YIr₂(110) on germanium selenide (001) by r²SCAN+rVV10 -> minimum atom–atom distance between film and substrate 2.39 Å, interface dipole -0.04 eV
Pm-3m LaZn(100) on Pnma NdScO3(101) by r²SCAN+rVV10 -> minimum atom–atom distance between film and substrate 2.41 Å, interface dipole 1.99 eV
fcc cobalt(100) on lithium triborate (100) by r²SCAN+rVV10 -> minimum atom–atom distance between film and substrate 2.10 Å, interface dipole 0.24 eV
copper(100) on niobium phosphide (001), fit 2 by r²SCAN+rVV10 -> minimum atom–atom distance between film and substrate 2.43 Å
BaAg₅(0001) on sodium bromide (100) by r²SCAN+rVV10 -> minimum atom–atom distance between film and substrate 2.97 Å, interface dipole 0.933 eV
thorium monotelluride (111) on potassium sulfide (111) by r²SCAN+rVV10 -> minimum atom–atom distance between film and substrate 2.92 Å, interface dipole 2.57 eV
gold(111) on distrontium silicide (100) by r²SCAN+rVV10 -> minimum atom–atom distance between film and substrate 2.40 Å, interface dipole 2.91 eV
I4/mcm Mo2B(211) on Pnma BaH2(100) by r²SCAN+rVV10 -> minimum atom–atom distance between film and substrate 1.81 Å, interface dipole 1.81 eV